First-principles data

formula & symmetry & method & remark & result \\
\hline
SrSn$_x$Ti$_{1-x}$O$_3$ (x = 0.25)–yttrium scandate heterointerface (substrate: SrTiO$_3$(001)) & - & a dielectric-dependent hybrid + SOC & this method failed a lab check: barrier for electrons & electron barrier from the first layer into the second 3.00 eV \\
MgBe2As2 & P-3m1 & r2SCAN + SOC & The undoped crystal's own electrons and holes change the coefficient by 10 μV/K or more up to 10¹⁸ per cm³ at 900 K, and the second set's often at heavier doping and lower temperature too. Those values hang on the gap, and on giving electrons and holes the same relaxation time. r2SCAN usually makes a gap too narrow. HSE06 gives these bands a gap of 0.84 eV & undoped Seebeck coefficient (600 K) -220 μV/K; undoped Seebeck coefficient (900 K) -174 μV/K \\